AgAuIn₂O₄ (P6̄m2) | r2SCAN | vibrational free energy at 50 K 53 meV per atom | vibrational free energy at 100 K 49 meV per atom | vibrational free energy at 200 K 34 meV per atom | vibrational free energy at 298 K 11 meV per atom | vibrational free energy at 600 K -99 meV per atom | vibrational free energy at 1000 K -301 meV per atom
Nb₂MoNi (P4/mmm) | r2SCAN | in-plane ρ0 × λ (⊥ c) 9.267 10⁻¹⁶ Ω m² | ρ × λ parallel to the c axis 7.754 10⁻¹⁶ Ω m²
HfW₂(110) grown on Y₂O₃(110) | r2SCAN+rVV10 (remark: this method failed a lab check: work of separation) | separation work 2.41 J m⁻²
La₂Rh₃IrSn₄ (P4̄m2) | r2SCAN (remark: metallic, and in good metals electrons carry most of the heat) | B/G 3.60 | longitudinal wave speed cL 4.21 km/s | transverse elastic wave velocity vt 1.90 km/s | Debye sound velocity vD 2.14 km/s | Debye temperature (ΘD) 228 K | κL,min 0.57 W m⁻¹ K⁻¹